Computed values

Crystal	Space group	Functional	Remark	Result
GdAlO3 perovskite	Pnma	LAK	in its own antiferromagnetic order	total magnetic moment 0.00 μB/formula unit
Y2ZnO2	I4/mmm	r²SCAN	-	net moment per formula unit 0.00 μB